non-crystalline Si0.84Mg0.16O1.12N0.48
functional: r2SCAN+rVV10
remark: a learned potential made the glass
vibrational entropy at 300 K: 1.53 k_B per atom
energy of zero-point motion: 103 meV/atom

cubic platinum diselenide (PtSe2) (Fd-3m)
functional: r2SCAN
lowest ω_opt(Γ) (< 0 if imaginary): 72.72 cm^-1
average linear thermal expansion coefficient at 300 K: 4.765 ppm/°C
macroscopic Grüneisen parameter at 300 K: 0.429
isobaric heat capacity Cp at T = 300 K: 70.74 J/(mol K)
S at 298.15 K: 101.16 J/(mol K)
measured: PtSe2 (Cd(OH)2 type, P-3m1): linear thermal expansion coefficient 5.7 10⁻⁶/K (powder, along a, 293 to 1219 K, high-temperature X-ray diffraction)